Computed values

1. YSc₂AlS₆ (R3): DFT-r2SCAN elastic constant (C15) 8.0 GPa
2. La₆Ru₂Ga (C2/m): DFT-r2SCAN elastic constant (C44) 21.5 GPa, elastic constant (C55) 17.4 GPa, elastic constant (C66) 12.5 GPa, elastic constant (C15) 1.2 GPa, elastic constant (C25) 1.3 GPa, elastic constant (C35) 2.5 GPa
3. NaTlFe₂Br₈ (C2/m): r2SCAN+U+rVV10 elastic constant (C46) -2.0 GPa
4. AgAu₄In (C2/m): DFT-r2SCAN elastic constant (C44) 19.1 GPa, elastic constant (C55) 11.3 GPa, elastic constant (C66) 24.1 GPa, elastic constant (C15) 5.8 GPa, elastic constant (C25) -7.4 GPa, elastic constant (C35) -3.8 GPa
5. Zn₂GaAl₂ (C2/m): DFT-r2SCAN (remark: elastically unstable) elastic constant (C44) -4.6 GPa, elastic constant (C55) 7.7 GPa, elastic constant (C66) 4.2 GPa, elastic constant (C15) -28.1 GPa, elastic constant (C25) -0.5 GPa, elastic constant (C35) -11.8 GPa
6. V3Ni2Rh3 (Pmmm): DFT-r2SCAN elastic constant (C44) 150 GPa, elastic constant (C55) 166 GPa, elastic constant (C66) 158 GPa
7. Na2Ba2UO2S4 (P-1): DFT-r2SCAN elastic constant (C11) 74.0 GPa, elastic constant (C12) 16.5 GPa, elastic constant (C13) 28.3 GPa, elastic constant (C22) 83.8 GPa, elastic constant (C23) 34.8 GPa, elastic constant (C33) 78.9 GPa
8. Ca₂Pt₄Ga₃Sb (P4̄m2): DFT-r2SCAN (remark: elastically unstable) elastic constant (C11) 122 GPa, elastic constant (C12) 73.9 GPa, elastic constant (C13) 117 GPa, elastic constant (C33) 146 GPa, elastic constant (C44) 27.0 GPa, elastic constant (C66) -15.1 GPa
9. NbPCl₁₀ (P1̄): r2SCAN+rVV10 elastic constant (C24) 0.4 GPa, elastic constant (C25) 0.5 GPa, elastic constant (C26) 0.0 GPa, elastic constant (C34) 0.0 GPa, elastic constant (C35) 1.3 GPa, elastic constant (C36) 1.3 GPa
10. Zr₂InB₂ (Cmmm): DFT-r2SCAN elastic constant (C44) 96.6 GPa, elastic constant (C55) 140 GPa, elastic constant (C66) 101 GPa
11. MgInCrS4 (Imma): DFT-r2SCAN elastic constant (C11) 128 GPa, elastic constant (C12) 39.0 GPa, elastic constant (C13) 61.3 GPa, elastic constant (C22) 131 GPa, elastic constant (C23) 68.5 GPa, elastic constant (C33) 111 GPa
12. Mg2Sn2AsP3 (C2): r2SCAN+rVV10 and r2SCAN elastic constant (C11) 99.3 GPa, elastic constant (C12) 50.4 GPa, elastic constant (C13) 36.5 GPa, elastic constant (C22) 84.4 GPa, elastic constant (C23) 49.5 GPa, elastic constant (C33) 101 GPa
13. Ca₄Zn₃Si (Pmm2): DFT-r2SCAN elastic constant (C11) 82.4 GPa, elastic constant (C12) 24.5 GPa, elastic constant (C13) 26.3 GPa, elastic constant (C22) 61.4 GPa, elastic constant (C23) 26.1 GPa, elastic constant (C33) 57.3 GPa
14. ScRhZn₁₁ (C2/m): DFT-r2SCAN elastic constant (C46) -0.9 GPa
15. Y₅ZrN₆ (C2/m): DFT-r2SCAN elastic constant (C46) 2.3 GPa
16. MnRhPtZn (F4̄3m): DFT-r2SCAN elastic constant (C11) 233 GPa, elastic constant (C12) 165 GPa, elastic constant (C44) 112 GPa
17. Y4IrAl3 (Pmm2): DFT-r2SCAN elastic constant (C44) 37.5 GPa, elastic constant (C55) 26.0 GPa, elastic constant (C66) 64.6 GPa
18. Ag₂NiGeS₄ (P1): DFT-r2SCAN elastic constant (C45) 0.8 GPa, elastic constant (C46) 0.4 GPa, elastic constant (C56) 5.2 GPa
19. Y₆Pt₂Te₃Se (C2/m): r2SCAN+rVV10 elastic constant (C46) 12.3 GPa
20. Sr2AgZnF8 (P-1): DFT-r2SCAN elastic constant (C45) -6.9 GPa, elastic constant (C46) 2.2 GPa, elastic constant (C56) -6.7 GPa
21. LiSrB₃S₆ (Cc): DFT-r2SCAN elastic constant (C46) 3.9 GPa
22. HfCuAl (P6̄2m): DFT-r2SCAN elastic constant (C11) 244 GPa, elastic constant (C12) 81.0 GPa, elastic constant (C13) 102 GPa, elastic constant (C33) 216 GPa, elastic constant (C44) 117 GPa
23. Ca3InAs2N (Immm): DFT-r2SCAN elastic constant (C44) 28.7 GPa, elastic constant (C55) 33.5 GPa, elastic constant (C66) 50.8 GPa
24. C₆H₄CrErNO₆ (P2₁2₁2₁): r2SCAN+rVV10 elastic constant (C11) 85.7 GPa, elastic constant (C12) 22.1 GPa, elastic constant (C13) 27.4 GPa, elastic constant (C22) 83.6 GPa, elastic constant (C23) 28.5 GPa, elastic constant (C33) 137 GPa